Calculated properties

We ran r2SCAN meta-GGA on NaScF4 (P31) and found that its unit-cell volume is 446.0 Å³ and its number of formula units Z is 6.
We ran DFT (PBEsol) on Nb2TiSi6 (C222) and found that its unit cell volume is 255.6 Å³ and its number of formula units Z is 2.